{"compound": "FrK2CoO2", "space_group": "No. 139", "method": "r²SCAN shifted to the HSE06 gap", "refractive index at 589 nm (across c)": 2.21, "refractive index at 589 nm (along c)": 1.90}
{"compound": "Ba2NbF8", "space_group": "Cm", "method": "r²SCAN shifted to the HSE06 gap", "refractive index at 589 nm (at 59° from a)": 1.59, "refractive index at 589 nm (along b)": 1.60, "refractive index at 589 nm (at 25° from c)": 1.61}
{"compound": "Rb8O3Cl2", "space_group": "C2/m", "method": "r²SCAN+rVV10 shifted to the HSE06 gap", "refractive index at 589 nm (at 50° from a)": 1.75, "refractive index at 589 nm (at 31° from c)": 1.81, "refractive index at 589 nm (along b)": 1.83}
{"compound": "NiInIO6", "space_group": "No. 102", "method": "r²SCAN shifted to the HSE06 gap", "refractive index at 589 nm (across c)": 2.06, "refractive index at 589 nm (along c)": 2.13}
{"compound": "BiCdS2Cl", "space_group": "No. 62", "method": "r²SCAN shifted to the HSE06 gap + spin-orbit coupling", "refractive index at 589 nm (along a)": 2.93, "refractive index at 589 nm (along b)": 3.39, "refractive index at 589 nm (along c)": 3.06}
{"compound": "LaMg2ZnP3", "space_group": "No. 194", "method": "r²SCAN shifted to the HSE06 gap", "refractive index at 589 nm (across c)": 4.04, "refractive index at 589 nm (along c)": 3.69}
{"compound": "ordered Sn0.8Ge0.2Te", "space_group": "No. 79", "method": "r²SCAN shifted to the HSE06 gap + spin-orbit coupling", "refractive index at 589 nm (across c)": 2.96, "refractive index at 589 nm (along c)": 4.92}
{"compound": "ordered Bi2Te1.5Se1.5", "space_group": "No. 8", "method": "r²SCAN shifted to the HSE06 gap + spin-orbit coupling", "refractive index at 589 nm (along c)": 4.60, "refractive index at 589 nm (along b)": 4.63, "refractive index at 589 nm (perpendicular to the bc plane)": 5.40}
{"compound": "KLaIn2Br6", "space_group": "No. 146", "method": "r²SCAN+rVV10 shifted to the HSE06 gap", "refractive index at 589 nm (across c)": 2.00, "refractive index at 589 nm (along c)": 1.97}
{"compound": "CsCuPdF5", "space_group": "No. 74", "method": "r²SCAN shifted to the HSE06 gap", "refractive index at 589 nm (along a)": 1.67, "refractive index at 589 nm (along b)": 1.75, "refractive index at 589 nm (along c)": 1.75}
{"compound": "Sr2SeCl2", "space_group": "No. 166", "method": "r²SCAN+rVV10 shifted to the HSE06 gap", "refractive index at 589 nm (across c)": 1.92, "refractive index at 589 nm (along c)": 1.87}
{"compound": "C8H8Br2N4O2Re", "space_group": "No. 15", "method": "r²SCAN+rVV10 shifted to the HSE06 gap", "refractive index at 589 nm (at 12° from c)": 1.80, "refractive index at 589 nm (along b)": 1.93, "refractive index at 589 nm (at 10° from a)": 1.97}